Calculations on inverse spinel nickel ferrite (Imma, orthorhombic) (transition: Curie) with r²SCAN linear response, mean field yield a T_C^MFA (linear response) of 1096 K.
With PBE linear response, mean field, we obtain for YCo5 (P6/mmm) (transition: Curie) a T_C^MFA (linear response) of 1467 K.
With PBE linear response, mean field, we obtain for TiMn₂Ge₂ (I4/mmm, tetragonal) (transition: Curie) a T_C^MFA (linear response) of 522 K.
With PBE linear response, mean field, we obtain for C1b MnNiSb (transition: Curie) a T_C^MFA (linear response) of 1221 K.